Calculated properties

When Sr₂Mn₃As₂O₂ in No. 139 is calculated with r2SCAN meta-GGA, the G is 51.0 GPa, the modulus of elasticity in tension is 123 GPa, the Poisson's ratio ν is 0.21, the mass density is 5.45 g/cm³, the inverse volume compressibility is 67.2 GPa and the universal anisotropic index is 0.22.

When Ba₃Mn₂Sc₂Si₂O₅ in No. 139 is calculated with r2SCAN meta-GGA, the G is 47 GPa and the modulus of elasticity in tension is 118 GPa.